Computed values

InZnRbI$_4$ in P2$_1$/m, #11 was studied in r²SCAN+rVV10, where its mean atomic volume equals 40 Å³ per atom.

Within r²SCAN+U, NiZnF$_4$ in C2/c, #15 is found to have an average Bader volume of Zn of 8.8 Å3, an average Bader volume of Ni of 8.9 Å3 and an average Bader volume of F of 12.1 Å3.

Within r²SCAN+U, the neutral O vacancy in trirutile nickel tantalate (site 8j at 0.3 0.3 0.33, O-rich) is found to have a formation enthalpy of 6.4 eV.

Within DFT (r2SCAN), the neutral Ga vacancy in GaCo$_2$CrC in P4/mmm, #123 (30-atom cell) is found to have a density of electronic states g(E) within roughly 0.4 eV on either side of the Fermi level of 0.550 states/eV per atom, a spin polarization P close to the Fermi level of -21.85 %, a cell spin magnetic moment of 24.02 μ_B and a maximum atom-resolved spin moment of 2.097 μ_B.